Computed values

Compound, Symmetry, Case, Method, Remark, Result, experiment
CdZn₆Te₇, R3m, -, GAM, doubtful: it includes the strain energy of another functional's geometry, ΔEf -0.30 eV atom⁻¹, -
CuNiSn8, C222, -, r2SCAN meta-GGA, -, mean atomic volume 23.4 Å³ per atom, -
Na₂Sn₃Cl₈, C2/m, -, r²SCAN+SOC, -, r2SCAN+SOC band gap 3.00 eV, -
C6H10N4O8S2Zn, P-1, -, HSE06 hybrid DFT, -, electronic dielectric constant 2.58; RI 1.61; refractive index anisotropy (Δn) 0.154; reflectivity below the band gap 0.054; αe 24.8 Å³ per formula unit, -
YIr₆Ge₃Si, P-6m2, -, r2SCAN meta-GGA, -, average QTAIM atomic volume of Y 14.3 Å³; average QTAIM atomic volume of Ir 18.2 Å³; average QTAIM atomic volume of Ge 12.7 Å³; average QTAIM atomic volume of Si 7.3 Å³, -
CsBiF₆, R-3, "native F interstitial (Fᵢ), growth conditions giving the lowest defect formation energy", r²SCAN with HSE06 band edges, -, "formation energy (charge +1, Fermi level at VBM) 0.40 eV; formation energy (charge 0, Fermi level at VBM) 1.86 eV; formation energy (charge -1, Fermi level at VBM) 5.09 eV", -
NaLiHgTe₂, I-4m2, -, PET-MAD-S 1.6 (machine-learned potential), -, mean atomic volume 29.1 Å³ per atom, -
Ti2Te3Se, P-3m1, -, r²SCAN+rVV10, -, DOS at the Fermi level (SOC included) 0.39 per eV per atom, -
"amorphous Se-As-S-Ge (22 at.% As, 22 at.% S and 5 at.% Ge, balance Se)", -, -, r²SCAN+rVV10, a learned potential made the glass, ρ 3.840 g/cm^3; modulus of elasticity in tension 13.219 GPa; mean number of nearest neighbours 2.323; average bond length d_avg 2.345 Å; formation energy -0.032 eV atom⁻¹, -
InMoO₄, P-3m1, -, r²SCAN+U, -, "hole effective mass in the ab plane 10 mₑ; c-axis hole mass mh,c 1.5 mₑ", -
SrZrO₃, Pnma, -, HSE06 hybrid DFT, -, net magnetic moment μ 0.00 μB/atom, -
ScWB2, P2/c, -, r2SCAN meta-GGA, -, perceptual lightness L* 75; color coordinate a* 1; color parameter b* -1; colour coordinate C* (CIELAB) 2, -
Sc₂CuAg, P4/mmm, -, r2SCAN meta-GGA, -, ρ × λ (worst axis) 10.9 ×10⁻¹⁶ Ω m², -
Ni2HfSb, P63/mmc, -, DFT (PBEsol), -, net magnetic moment μ 0.00 μB/atom, -
Sr₃FeTc₂O₉, P-3m1, -, r²SCAN+U, -, average net Bader charge per Sr atom 1.64 e; average net Bader charge per Fe atom 1.92 e; average net Bader charge per Tc atom 2.22 e; average net Bader charge per O atom -1.25 e, -
Zn₂Fe₆S₁₁, C2, -, r2SCAN meta-GGA, -, shear modulus 21 GPa; modulus of elasticity in tension 53 GPa, -
CdPdF₆, R-3, mobile electrons, r²SCAN+SOC, -, (PF/τ)_max (300 K) 22 ×10¹⁰ W/(m K² s); (PF/τ)_max (600 K) 30 ×10¹⁰ W/(m K² s); (PF/τ)_max (900 K) 31 ×10¹⁰ W/(m K² s), -
KCuF₆, R-3m, -, r2SCAN meta-GGA, -, EFG Vzz (K) 1.23 ×10²¹ V/m²; K quadrupolar asymmetry parameter ηQ 0.00; K NQCC (absolute value) 1.80 MHz; maximum potassium nuclear quadrupole resonance (NQR) frequency 0.900 MHz; EFG Vzz (Cu) 0.147 ×10²¹ V/m²; Cu quadrupolar asymmetry parameter ηQ 0.00, -
Ba₃GaGe₃, Imm2, -, r2SCAN meta-GGA, -, ħω_ph at 50% of cumulative ρ(77 K) 7.5 meV, -
LiNbO3-type ZnSnO₃, R3c, "Zn-site Nb (Nb_Zn), 1 of 8 replaced", DFT (PBEsol), -, computed widest band gap in the vicinity of the Fermi level 0.788 eV; computed occupied-unoccupied gap 0.000 eV, undoped ZnSnO3 (R3c): band gap = 3.4 eV
Cu₆InSn, P-6m2, in the unit cell of Ni₆InSn, DFT (PBEsol), -, basal-plane resistivity due to electron-phonon scattering at 300 K 4.981 μΩ·cm; c-axis electron-phonon resistivity at 300 K 3.745 μΩ·cm; electron-phonon coupling constant λ 0.227; electron mean free path λ (300 K) 19.55 nm, -
CrIr₂, I4/mmm, in the unit cell of CrPt₂, rSCAN, -, net magnetic moment μ 0.00 μB/atom, -
AgZnNbO4, I-4, -0.75% biaxial strain in the (001) plane, DFT-LDA, -, CBM effective mass 0.64 mₑ, -
Ca₂Ni₄InSn₃, P-4m2, -, r2SCAN meta-GGA, -, EFG Vzz (Ca) 0.48 ×10²¹ V/m²; Ca quadrupolar asymmetry parameter ηQ 0.34; Ca NQCC (absolute value) 0.472 MHz; maximum calcium nuclear quadrupole resonance (NQR) frequency 0.100 MHz; EFG Vzz (In) -2.51 ×10²¹ V/m²; In quadrupolar asymmetry parameter ηQ 0.00, -